Computed values

1. Rh4Hf3As4 (Pm): r2SCAN cell volume V 189.5 Å³, number of formula units Z 1, volume per atom 17.23 Å³
2. lead diselenide (P-3m1): r2SCAN+rVV10 cell volume V 78.00 Å³, number of atoms in the cell 3
3. MoCd7Hg8Te8S8 (P1): r2SCAN+rVV10 cell volume V 943.7 Å³, number of atoms in the cell 32
4. Nb2ZrBa3O9 (P4/mmm): MACE-MPA-0 (machine-learned potential) cell volume V 220.3 Å³, number of formula units Z 1
5. Ca3Ni7B2 (R-3m): r2SCAN cell volume V (hexagonal axes, 36 atoms) 475.2 Å³, volume per atom 13.20 Å³
6. Pd2CoFe2Ni2 (Pm): PBEsol cell volume V 168.9 Å³, number of formula units Z 2, volume per atom 12.06 Å³
7. RbMgInF4 (I4mm): rev-vdW-DF2 cell volume V 235.5 Å³, number of atoms in the cell 14
8. NiPtCo2Si4 (Pm): LDA cell volume V 97.40 Å³, number of formula units Z 1, volume per atom 12.17 Å³
9. Mo2P (Pnnm): r2SCAN cell volume V (36 atoms) 518.4 Å³, volume per atom 14.40 Å³
10. Cd3ZnTe4 (R3m): AM05 cell volume V (hexagonal axes, 24 atoms) 800.8 Å³
11. ZrSrBaO4 (P-42_1m): r2SCAN cell volume V 453.9 Å³, number of atoms in the cell 28
12. Cu3PdHg2 (P-3m1): r2SCAN cell volume V (6 atoms) 90.25 Å³
13. K2NaFeF6 (Fm-3m): PBE cell volume V (Z = 4) 608.4 Å³
14. C (Fd-3m): PET-OMat-S+D3(BJ) (machine-learned potential) cell volume V 45.07 Å³, number of atoms in the cell 8, volume per atom 5.634 Å³
15. CuCo2Ru (I-4m2): PBEsol (remark: doubtful) cell volume V (Z = 2) 89.69 Å³, volume per atom 11.21 Å³
16. chromium mononitride (I4/mmm): PBEsol cell volume V (Z = 2) 33.72 Å³, volume per atom 8.430 Å³
17. Ti2HfBa3P6 (C2/m): TM cell volume V (24 atoms) 547.0 Å³
18. NaBr·H2O (Pmma): r2SCAN+rVV10 cell volume V (Z = 2) 154.3 Å³, volume per atom 15.43 Å³
19. ordered Si0.5Ge0.5 (P3m1): PET-MAD-S 1.6 (machine-learned potential) cell volume V (10 atoms) 214.0 Å³, volume per atom 21.40 Å³
20. sodium titanium disulfide (P-3m1): PBEsol cell volume V 70.34 Å³, number of atoms in the cell 4, volume per atom 17.59 Å³
21. PtIBrCl (C2): PBEsol cell volume V (Z = 8) 889.0 Å³
22. SrIrO6I (P312): HSE06 cell volume V 127.2 Å³, number of formula units Z 1
23. In5CoLa (P4/mmm): LDA cell volume V (Z = 1) 155.5 Å³, volume per atom 22.22 Å³
24. Al3RhRu3Nb (Amm2): BLYP cell volume V 236.5 Å³, number of atoms in the cell 16